Calculations on Ga₄AuRh₅ (No. 123) with r²SCAN yield an energy above the hull (EAH) of 0.0 meV/atom, a cohesive energy of 4.79 eV/atom, an electronic DOS g(E_F) of 0.29 per eV per atom, a γ_bare of 6.9 mJ/(mol K²), a calculated density of 11.76 g cm⁻³ and a spin-orbit-corrected formation energy per atom of -0.590 eV/atom. Calculations on IrLaSb (No. 189) with r²SCAN yield an energy above the hull (EAH) of 108 meV/atom, a cohesive energy of 5.46 eV/atom, an electronic DOS g(E_F) of 0.69 per eV per atom, a γ_bare of 4.86 mJ/(mol K²), a calculated density of 10.81 g cm⁻³ and a spin-orbit-corrected formation energy per atom of -0.906 eV/atom. Calculations on Ca4Pt7Ge6 (Im-3m) with r²SCAN yield an energy above the hull (EAH) of 0.0 meV/atom, a cohesive energy of 5.09 eV/atom, an electronic DOS g(E_F) of 0.40 per eV per atom, a γ_bare of 15.8 mJ/(mol K²), a calculated density of 10.68 g cm⁻³ and a spin-orbit-corrected formation energy per atom of -0.870 eV/atom. With r²SCAN, we obtain for Ni₁₂CoSb₃ (No. 123) an energy above the hull (EAH) of 48 meV/atom, a cohesive energy of 4.31 eV/atom, an electronic DOS g(E_F) of 0.85 per eV per atom, a γ_bare of 32.0 mJ/(mol K²), a calculated density of 9.68 g cm⁻³ and a spin-orbit-corrected formation energy per atom of -0.049 eV/atom. Calculations on Sc₄Y₅ (No. 139) with r²SCAN yield an energy above the hull (EAH) of 95 meV/atom, a cohesive energy of 3.98 eV/atom, an electronic DOS g(E_F) of 1.18 per eV per atom, a γ_bare of 24.93 mJ/(mol K²) and a calculated density of 3.88 g cm⁻³. With r²SCAN, we obtain for NbTi₄SiSb₂ (No. 140) an energy above the hull (EAH) of 24 meV/atom, a cohesive energy of 5.00 eV/atom, an electronic DOS g(E_F) of 0.77 per eV per atom, a γ_bare of 14.48 mJ/(mol K²), a calculated density of 6.59 g cm⁻³ and a spin-orbit-corrected formation energy per atom of -0.637 eV/atom. Calculations on GaPdRu₂Sc₄ (No. 166) with r²SCAN yield an energy above the hull (EAH) of 58 meV/atom, a cohesive energy of 5.17 eV/atom, an electronic DOS g(E_F) of 0.35 per eV per atom, a γ_bare of 6.56 mJ/(mol K²) and a calculated density of 6.76 g cm⁻³. With r²SCAN, we obtain for Ga₅Pd₂Y (No. 71) an energy above the hull (EAH) of 67 meV/atom, a cohesive energy of 3.89 eV/atom, an electronic DOS g(E_F) of 0.28 per eV per atom, a γ_bare of 5.36 mJ/(mol K²) and a calculated density of 7.66 g cm⁻³. Calculations on Li4MgRh2Ge (P-4m2) with r²SCAN yield an energy above the hull (EAH) of 45 meV/atom, a cohesive energy of 3.23 eV/atom, an electronic DOS g(E_F) of 0.27 per eV per atom, a γ_bare of 5.12 mJ/(mol K²) and a calculated density of 4.93 g cm⁻³. Calculations on Am₂CmN₃ (No. 164) with r²SCAN yield an energy above the hull (EAH) of 5 meV/atom, a cohesive energy of 5.18 eV/atom, an electronic DOS g(E_F) of 0.83 per eV per atom, a γ_bare of 2.36 ×10⁻⁴ k_B/K per atom, a calculated density of 13.64 g cm⁻³ and a total magnetic moment of 19 μB per formula unit. With r²SCAN, we obtain for Ti2IrCu (P4/mmm) an energy above the hull (EAH) of 29 meV/atom, a cohesive energy of 5.66 eV/atom, an electronic DOS g(E_F) of 0.85 per eV per atom, a γ_bare of 8.00 mJ/(mol K²), a calculated density of 10 g cm⁻³ and a spin-orbit-corrected formation energy per atom of -0.559 eV/atom. Calculations on La6ScMg (P4/mmm) with r²SCAN yield an energy above the hull (EAH) of 40 meV/atom, a cohesive energy of 3.67 eV/atom, an electronic DOS g(E_F) of 1.20 per eV per atom, a γ_bare of 22.64 mJ/(mol K²) and a calculated density of 5.42 g cm⁻³. With r²SCAN, we obtain for AgPd₃ (No. 139) an energy above the hull (EAH) of 15 meV/atom, a cohesive energy of 3.82 eV/atom, an electronic DOS g(E_F) of 1.04 per eV per atom, a γ_bare of 9.84 mJ/(mol K²) and a calculated density of 11.46 g cm⁻³. Calculations on Zn₄PdLa₅ (No. 123) with r²SCAN yield an energy above the hull (EAH) of 15 meV/atom, a cohesive energy of 3.38 eV/atom, an electronic DOS g(E_F) of 0.87 per eV per atom, a γ_bare of 20.4 mJ/(mol K²) and a calculated density of 6.76 g cm⁻³. With r²SCAN, we obtain for AuSb₂O₆ (No. 14) an energy above the hull (EAH) of 95 meV/atom, a cohesive energy of 3.87 eV/atom, an electronic DOS g(E_F) of 0.10 per eV per atom, a γ_bare of 2.07 mJ/(mol K²), a calculated density of 8.03 g cm⁻³ and a spin-orbit-corrected formation energy per atom of -1.024 eV/atom. With r²SCAN+rVV10, we obtain for ordered BiAs₀.₅P₀.₅ (No. 160) an energy above the hull (EAH) of 94 meV/atom, a cohesive energy of 2.85 eV/atom, an electronic DOS g(E_F) of 0.10 per eV per atom, a γ_bare of 0.48 mJ/(mol K²), a calculated density of 7.69 g cm⁻³ and a spin-orbit-corrected formation energy per atom of 0.139 eV/atom. With r²SCAN, we obtain for IrMoVTi (No. 216) an energy above the hull (EAH) of 9 meV/atom, a cohesive energy of 6.12 eV/atom, an electronic DOS g(E_F) of 0.26 per eV per atom, a γ_bare of 2.40 mJ/(mol K²), a calculated density of 11.14 g cm⁻³ and a spin-orbit-corrected formation energy per atom of -0.596 eV/atom. With r²SCAN, we obtain for In₄NiBa (No. 63) an energy above the hull (EAH) of 65 meV/atom, a cohesive energy of 3.10 eV/atom, an electronic DOS g(E_F) of 0.37 per eV per atom, a γ_bare of 5.22 mJ/(mol K²) and a calculated density of 7.28 g cm⁻³. Calculations on Al₈Y₃Ca (No. 160) with r²SCAN yield an energy above the hull (EAH) of 10 meV/atom, a cohesive energy of 4.12 eV/atom, an electronic DOS g(E_F) of 0.65 per eV per atom, a γ_bare of 18.5 mJ/(mol K²) and a calculated density of 3.55 g cm⁻³. Calculations on ordered Hf₀.₂₅Zr₀.₇₅P (No. 221) with r²SCAN yield an energy above the hull (EAH) of 57 meV/atom, a cohesive energy of 6.09 eV/atom, an electronic DOS g(E_F) of 0.45 per eV per atom, a γ_bare of 2.10 mJ/(mol K²), a calculated density of 6.52 g cm⁻³ and a spin-orbit-corrected formation energy per atom of -1.471 eV/atom. With r²SCAN, we obtain for CuPtCa₂ (No. 38) an energy above the hull (EAH) of 19 meV/atom, a cohesive energy of 4.05 eV/atom, an electronic DOS g(E_F) of 0.33 per eV per atom, a γ_bare of 3.16 mJ/(mol K²), a calculated density of 6.09 g cm⁻³ and a spin-orbit-corrected formation energy per atom of -0.584 eV/atom. Calculations on AgLi₆F₁₂ (No. 148) with r²SCAN yield an energy above the hull (EAH) of 75 meV/atom, a cohesive energy of 3.41 eV/atom, an electronic DOS g(E_F) of 0.56 per eV per atom, a γ_bare of 25.1 mJ/(mol K²) and a calculated density of 3.19 g cm⁻³. Calculations on La4PtCu3 (Pmm2) with r²SCAN yield an energy above the hull (EAH) of 30 meV/atom, a cohesive energy of 4.57 eV/atom, an electronic DOS g(E_F) of 0.85 per eV per atom, a γ_bare of 16.00 mJ/(mol K²), a calculated density of 7.74 g cm⁻³ and a spin-orbit-corrected formation energy per atom of -0.428 eV/atom. Calculations on Mn₆HfGe₆ (No. 191) with r²SCAN yield an energy above the hull (EAH) of 6 meV/atom, a cohesive energy of 4.03 eV/atom, an electronic DOS g(E_F) of 0.25 per eV per atom, a γ_bare of 7.7 mJ/(mol K²), a calculated density of 8.59 g cm⁻³ and a spin-orbit-corrected formation energy per atom of -0.258 eV/atom. Calculations on VRuRhPt (Pmmm) with r²SCAN yield an energy above the hull (EAH) of 4 meV/atom, a cohesive energy of 5.93 eV/atom, an electronic DOS g(E_F) of 0.48 per eV per atom, a γ_bare of 4.52 mJ/(mol K²), a calculated density of 13.58 g cm⁻³ and a spin-orbit-corrected formation energy per atom of -0.406 eV/atom. With r²SCAN, we obtain for GaVZr (No. 62) an energy above the hull (EAH) of 28 meV/atom, a cohesive energy of 4.86 eV/atom, an electronic DOS g(E_F) of 0.49 per eV per atom, a γ_bare of 3.45 mJ/(mol K²) and a calculated density of 6.66 g cm⁻³. Calculations on CaPt2O4 (P42/mmc) with r²SCAN yield an energy above the hull (EAH) of 119 meV/atom, a cohesive energy of 4.87 eV/atom, an electronic DOS g(E_F) of 0.64 per eV per atom, a γ_bare of 10.64 mJ/(mol K²), a calculated density of 8.89 g cm⁻³ and a spin-orbit-corrected formation energy per atom of -1.349 eV/atom. Calculations on Ir₂PaCa₂ (No. 15) with r²SCAN yield an energy above the hull (EAH) of 0.0 meV/atom, a cohesive energy of 5.64 eV/atom, an electronic DOS g(E_F) of 0.44 per eV per atom, a γ_bare of 5.25 mJ/(mol K²), a calculated density of 9.22 g cm⁻³ and a spin-orbit-corrected formation energy per atom of -0.675 eV/atom. With r²SCAN, we obtain for Ca3Ni7Pt2 (R-3m) an energy above the hull (EAH) of 118 meV/atom, a cohesive energy of 4.44 eV/atom, an electronic DOS g(E_F) of 0.61 per eV per atom, a γ_bare of 17.2 mJ/(mol K²), a calculated density of 8.40 g cm⁻³ and a spin-orbit-corrected formation energy per atom of -0.256 eV/atom. Calculations on Ni₄MnTa (No. 216) with r²SCAN yield an energy above the hull (EAH) of 61 meV/atom, a cohesive energy of 5.23 eV/atom, an electronic DOS g(E_F) of 0.57 per eV per atom, a γ_bare of 8.10 mJ/(mol K²), a calculated density of 10.77 g cm⁻³ and a spin-orbit-corrected formation energy per atom of -0.264 eV/atom. Calculations on NiTaSe₅ (No. 63) with r²SCAN+rVV10 yield an energy above the hull (EAH) of 6 meV/atom, a cohesive energy of 4.40 eV/atom, an electronic DOS g(E_F) of 0.21 per eV per atom, a γ_bare of 3.50 mJ/(mol K²), a calculated density of 7.03 g cm⁻³ and a spin-orbit-corrected formation energy per atom of -0.577 eV/atom. With r²SCAN, we obtain for Pd₉Ta₂Mg (No. 139) an energy above the hull (EAH) of 51 meV/atom, a cohesive energy of 5.03 eV/atom, an electronic DOS g(E_F) of 0.25 per eV per atom, a γ_bare of 7.0 mJ/(mol K²), a calculated density of 12.17 g cm⁻³ and a spin-orbit-corrected formation energy per atom of -0.481 eV/atom.